DFT results

formula, space group, method, remark, result
ordered Hf0.5Zr0.5O2, "I4_1/a, #88", DFT (PBE), -, volume of the unit cell (24 atoms) 271.1 Å³
Ti2PtNiCu2Al2, "P-4m2, #115", r2SCAN meta-GGA, -, volume of the conventional unit cell 108.8 Å³; number of atoms in the cell 8; volume per atom 13.60 Å³
NbMnRhAl, "F-43m, #216", DFT (PBEsol), -, conventional cell volume (16 atoms) 219.5 Å³; volume per atom 13.72 Å³
CdSrMgMoO6, "F-43m, #216", PET-MAD-S 1.6 (machine-learned potential), -, unit cell volume (40 atoms) 478.2 Å³
In2GaAsSb2, "P3m1, #156", PET-OMat-S (machine-learned potential), -, conventional cell volume 192.5 Å³; number of atoms in the cell 6
cristobalite-type boron arsenate, "I-4, #82", r2SCAN meta-GGA, -, cell volume V 137.2 Å³; number of atoms in the cell 12; volume per atom 11.43 Å³
Sc2MgAu4Zn, "R-3m, #166", r2SCAN meta-GGA, -, cell volume V (hexagonal axes) 428.4 Å³; number of formula units Z 3
Li2ZnO2, "Fdd2, #43", HSE06 hybrid DFT, -, unit cell volume (40 atoms) 392.4 Å³
Ni3Au3Pd2, "C222, #21", r2SCAN+rVV10, -, unit cell volume 228.6 Å³; number of formula units Z 2
MnIrCoAl, "P4_2/mmc, #131", SevenNet-0 (machine-learned potential), -, unit-cell volume 103.0 Å³; number of atoms in the cell 8
ZnCdHg3STe4, "Cm, #8", Stillinger-Weber (force field), -, conventional cell volume 614.2 Å³; number of formula units Z 2
AgAlSeS, "Cc, #9", r2SCANh, -, unit cell volume (16 atoms) 364.8 Å³
Al3B5Sb5As3, "P3m1, #156", DFT (PBEsol), -, unit cell volume (Z = 1) 315.2 Å³
HfZr4Au, "P4/mmm, #123", DFT (PBEsol), -, volume of the conventional unit cell (Z = 1) 126.8 Å³
Mn2NiGa, "Fm-3m, #225", r2SCAN meta-GGA, -, unit cell volume 214.6 Å³; number of atoms in the cell 16
magnesium metaborate, "C2/c, #15", HSE06 hybrid DFT, -, volume of the unit cell 219.5 Å³; number of formula units Z 4
VW7, "P4/mmm, #123", HSE06 hybrid DFT, -, unit cell volume (8 atoms) 123.9 Å³
Y3Au3Sb4, "I-43d, #220", r2SCAN+rVV10, -, unit cell volume (40 atoms) 958.8 Å³
wurtzite cadmium(II) telluride, "P6_3mc, #186", MS1, -, unit cell volume (Z = 2) 140.6 Å³
tungsten(VI) oxytetrachloride, "I4, #79", revPBE+D3, D3 may have made this false, unit cell volume 278.2 Å³; number of formula units Z 2
InF, Cmcm, r2SCAN+rVV10, -, cell volume V 165.0 Å³; number of formula units Z 4; volume per atom 20.62 Å³
GaAl5, "P-3m1, #164", DFT (PBEsol), -, cell volume V 98.64 Å³; number of atoms in the cell 6
Mn3Fe2SiC, Cmcm, DFT (PBE), -, unit-cell volume 575.7 Å³; number of atoms in the cell 56
Mo3VS7Se, "P3m1, #156", rev-vdW-DF2, -, conventional cell volume (Z = 1) 215.6 Å³